Crystal & Symmetry & Method & Remark & Total magnetic moment [μB/formula unit] \\
\hline
Cr$_3$C$_2$ & Cmcm, #63 & PBE & - & 0.00 \\
GdZnPO & R-3m, #166 & PBE & other calculations of this phase find no net moment & 7.0 \\
CrFeCoSi & F-43m, #216 & revPBE & doubtful & 2.82 \\
FeCo$_3$Ga$_4$ & P4/mmm, #123 & r2SCAN & doubtful; other calculations of this phase find no net moment & 3.09 \\
Tl$_3$MgCdTa$_3$O$_{14}$ & R-3m, #166 & r2SCAN+rVV10 & - & 0.00 \\
CsCl-type TiFe & - & r2SCAN & - & 0.00 \\
NaMo$_2$O$_4$ & I4$_1$/amd, #141 & PBEsol & - & 0.00 \\
La$_3$GdW$_6$O$_{24}$ & P1, #1 & HSEsol & the magnetic order is undecided & 7.00 \\
YTeCl & Pmmn & r2SCAN & - & 0.00 \\
SnCl$_2$F$_2$ & I4/mmm, #139 & rev-vdW-DF2 & - & 0.00 \\
CaMgFeAs$_2$ & P3m1, #156 & r2SCAN & - & 0.00 \\
Gd3HfO & P-4m2 & PBEsol & - & 0.00 \\
Sr2RhSi3 & Fmmm & r2SCAN & - & 0.00 \\
Mn$_2$GaSi & Cmmm, #65 & PBEsol+SOC & another spin order may be lower & 3.89 \\
Hf$_2$FeCo$_6$ & C2/m, #12 & WC & another spin order may be lower & 8.05 \\
Ag2InGaTe4 & I-4 & r2SCAN+rVV10 & - & 0.00 \\
Ti$_3$SnO$_7$ & P2$_1$/m, #11 & r2SCAN & - & 0.00 \\
KTl$_2$VO$_4$ & P2$_1$/m, #11 & r2SCAN+rVV10 & - & 0.00 \\
TiMoCoAl & F-43m, #216 & RPBE & another spin order may be lower & 3.00 \\
SrMnGe & P4/nmm & PBEsol & other calculations of this phase find no net moment & 2.20 \\
CaMg$_{31}$Ge$_{16}$ & I-43m, #217 & B3LYP & - & 0.00 \\
PbFeO(BO$_3$) & Pnma, #62 & r2SCAN & in its own antiferromagnetic order & 0.00 \\
CrAg$_7$ & Fm-3m, #225 & r2SCAN & - & 4.58 \\
Co$_5$Pd & P-3m1, #164 & HSE06 & doubtful: the run may have ended in a false, metastable or unconverged electronic or spin state & 10.04 \\
MoAg$_8$ & I4/mmm, #139 & optB88-vdW & another spin order may be lower & 3.39 \\
U$_2$W$_3$Si$_4$ & P2$_1$/c, #14 & PBE & - & 3.65 \\
RuCo3Ni3 & I4mm & PBEsol & another spin order may be lower & 6.20 \\
GdBeGe & P6$_3$/mmc, #194 & r2SCAN & - & 7.67 \\
Sr$_2$MoCrO$_6$ & P4/mmm, #123 & SCAN & not the ground state & 2.59 \\
KBeAs & C2/m, #12 & r2SCAN & - & 0.00 \\
BiUSe & P4/nmm & r2SCAN & the magnetic order is undecided & 2.95 \\
LaRu$_3$Pb$_2$ & P6/mmm, #191 & r2SCAN & another spin order may be lower & 1.90 \\